r2SCAN predicts that the (01-18) surface of PtRh₃Mn₄ (space group #166) has a surface energy of 2.00 J/m2.

HSE12s gives the (11-20) surface of PdLiRbF₆ (space group #149) (t_film = 7.9 Å) (remark: doubtful: it includes the strain energy of another functional's geometry) a surface energy of 0.90 J/m2.

r2SCAN predicts that the (21-30) surface of 6H-silicon carbide (space group #186) has a surface energy of 3.30 J/m2. When SiC (phase not stated) is measured, the mean surface energy is 2.8 J/m² (ceramic).

r2SCAN predicts that the (001) surface of GaSO₄F (space group #15) (half a plane of Ga termination above O) has a surface energy of 0.75 J/m2.

r2SCAN gives the (110) surface of ZnNi₆La₁₂ (space group #204) (alternative termination, non-spin-polarized) (remark: perhaps lowered by a distortion) a surface energy of 0.83 J/m2.

PBEsol gives the (112) surface of OsYSi₃ (space group #107) a surface energy of 1.63 J/m2.

r2SCAN gives the (0001) surface of CuYbSi (space group #194) (half a plane of Yb termination above CuSi) a surface energy of 1.47 J/m2.

r²SCAN+rVV10 predicts that the (211) surface of ScRh3 (space group Pm-3m) has a surface energy of 2.58 J/m2.

r2SCAN predicts that the (01-12) surface of OsAlBiNaO₆ (space group #146) (remark: may be polar) has a surface energy of 1.15 J/m2.

r2SCAN gives the (001) surface of Ir₂CaSi₂ (space group #139) a surface energy of 1.35 J/m2.

r²SCAN+SOC predicts that the (010) surface of La4RuIr (space group Cmmm) (14.2 Å film) has a surface energy of 0.73 J/m2.

PBEsol gives the (123) surface of RhNb₅Ta₆ (space group #71) a surface energy of 2.56 J/m2.

r2SCAN predicts that the (015) surface of Ni₂W (space group #71) (NM calculation) has a surface energy of 3.10 J/m2.

HSE06 gives the (100) surface of VCoO₄ (space group #12) (t_film = 5.5 Å) a surface energy of 0.68 J/m2.

r²SCAN+rVV10 predicts that the (102) surface of CrO₅P (space group #62) (remark: may be polar) has a surface energy of 0.84 J/m2.

r2SCAN gives the (110) surface of trimanganese silicide (space group #82) a surface energy of 1.38 J/m2.